According to SevenNet-0 (machine-learned potential), trigonal Au2Se [No. 164] has a unit cell volume (3 atoms) of 62.44 Å³.
At the r2SCAN+D3(BJ)+SOC level, AgBr [F-43m] shows a unit cell volume of 238.1 Å³ and a number of atoms in the cell of 8.
According to r2SCAN+rVV10, tetragonal P4N4Cl8 [No. 82] has a unit cell volume of 689.6 Å³ and a number of atoms in the cell of 32.
According to r2SCAN+rVV10, vacancy-ordered double perovskite Rb2HfBr6 [No. 225] has a unit cell volume of 1182 Å³ and a number of atoms in the cell of 36.
At the PBE level, half-Heusler TaFeSb shows a unit cell volume (12 atoms) of 211.0 Å³ and a volume per atom of 17.58 Å³.
At the LDA level, UWB4 [Cmmm] (remark: doubtful) shows a unit cell volume of 241.6 Å³ and a number of formula units Z of 4.
According to r2SCAN, LaVFe11 [Imm2] has a unit cell volume (26 atoms) of 358.5 Å³.
At the r2SCAN level, hexagonal WOsB2 [No. 187] shows a unit cell volume of 43.16 Å³, a number of formula units Z of 1 and a volume per atom of 10.79 Å³.